Computed values

* Sr3SeO6 (space group R-3): r²SCAN energy above hull 30 meV/atom, cohesive energy 4.78 eV/atom, density 5.25 g/cm³